NaAg(NO2)2 [Fdd2]
functional: r2SCAN meta-GGA
50 K vibrational entropy: 35.2 J/(mol K)
100 K vibrational entropy: 88.0 J/(mol K)
200 K vibrational entropy: 169.6 J/(mol K)
298 K vibrational entropy: 225.6 J/(mol K)
600 K vibrational entropy: 338.4 J/(mol K)
1000 K vibrational entropy: 432.0 J/(mol K)

alumina (Al2O3) [Pbcn]
functional: r2SCAN meta-GGA
50 K vibrational entropy: 0.5 J/(mol K)
100 K vibrational entropy: 4.5 J/(mol K)
200 K vibrational entropy: 26.0 J/(mol K)
298 K vibrational entropy: 52.0 J/(mol K)
600 K vibrational entropy: 120.0 J/(mol K)
1000 K vibrational entropy: 179.0 J/(mol K)
measured: Al2O3 (phase not stated): standard entropy = 50.92 J/(mol K) (298.15 K)

Mg4Te3S [Pmn21]
functional: r2SCAN+rVV10
50 K vibrational entropy: 44.0 J/(mol K)
100 K vibrational entropy: 105.6 J/(mol K)
200 K vibrational entropy: 207.2 J/(mol K)
298 K vibrational entropy: 277.6 J/(mol K)
600 K vibrational entropy: 411.2 J/(mol K)
1000 K vibrational entropy: 512.0 J/(mol K)

Ni2ZnGe [Fm-3m]
functional: r2SCAN meta-GGA
50 K vibrational entropy: 15.6 J/(mol K)
100 K vibrational entropy: 49.6 J/(mol K)
200 K vibrational entropy: 104.4 J/(mol K)
298 K vibrational entropy: 141.2 J/(mol K)
600 K vibrational entropy: 209.2 J/(mol K)
1000 K vibrational entropy: 259.6 J/(mol K)

ScInTe3 [Cmc21]
functional: r2SCAN+rVV10
50 K vibrational entropy: 41.5 J/(mol K)
100 K vibrational entropy: 96.0 J/(mol K)
200 K vibrational entropy: 170.5 J/(mol K)
298 K vibrational entropy: 218.0 J/(mol K)
600 K vibrational entropy: 304.0 J/(mol K)
1000 K vibrational entropy: 367.0 J/(mol K)

manganese hydrazinium sulfate (Mn(N2H5)2(SO4)2) [P-1]
functional: r2SCAN+U+rVV10
50 K vibrational entropy: 25 J/(mol K)
100 K vibrational entropy: 85 J/(mol K)
200 K vibrational entropy: 205 J/(mol K)
298 K vibrational entropy: 305 J/(mol K)
600 K vibrational entropy: 545 J/(mol K)
1000 K vibrational entropy: 778 J/(mol K)

Sr2ZnRhO6 [P21/c]
functional: r2SCAN meta-GGA
50 K vibrational entropy: 18 J/(mol K)
100 K vibrational entropy: 67 J/(mol K)
200 K vibrational entropy: 162 J/(mol K)
298 K vibrational entropy: 238 J/(mol K)
600 K vibrational entropy: 395 J/(mol K)
1000 K vibrational entropy: 518 J/(mol K)

Sr3P14 [P21/c]
functional: r2SCAN meta-GGA
50 K vibrational entropy: 68 J/(mol K)
100 K vibrational entropy: 175 J/(mol K)
200 K vibrational entropy: 355 J/(mol K)
298 K vibrational entropy: 493 J/(mol K)
600 K vibrational entropy: 767 J/(mol K)
1000 K vibrational entropy: 978 J/(mol K)

BiI3-type ferric chloride (FeCl3)
functional: r2SCAN+U+rVV10
50 K vibrational entropy: 13.6 J/(mol K)
100 K vibrational entropy: 41.6 J/(mol K)
200 K vibrational entropy: 91.6 J/(mol K)
298 K vibrational entropy: 127.2 J/(mol K)
600 K vibrational entropy: 194.0 J/(mol K)
1000 K vibrational entropy: 244.4 J/(mol K)
measured: standard entropy = 142.3 J/(mol K) (hexagonal, 298 K)

Ca2Sb [I4/mmm]
functional: r2SCAN+rVV10
50 K vibrational entropy: 13.8 J/(mol K)
100 K vibrational entropy: 43.2 J/(mol K)
200 K vibrational entropy: 87.0 J/(mol K)
298 K vibrational entropy: 115.2 J/(mol K)
600 K vibrational entropy: 166.5 J/(mol K)
1000 K vibrational entropy: 204.6 J/(mol K)

PtCu7 [Fm-3m]
functional: r2SCAN meta-GGA
50 K vibrational entropy: 20.8 J/(mol K)
100 K vibrational entropy: 84.0 J/(mol K)
200 K vibrational entropy: 192.0 J/(mol K)
298 K vibrational entropy: 264.8 J/(mol K)
600 K vibrational entropy: 400.0 J/(mol K)
1000 K vibrational entropy: 501.6 J/(mol K)

AsSeI [P21/c]
functional: r2SCAN+rVV10
50 K vibrational entropy: 26.4 J/(mol K)
100 K vibrational entropy: 59.1 J/(mol K)
200 K vibrational entropy: 103.5 J/(mol K)
298 K vibrational entropy: 131.7 J/(mol K)
600 K vibrational entropy: 183.0 J/(mol K)
1000 K vibrational entropy: 221.1 J/(mol K)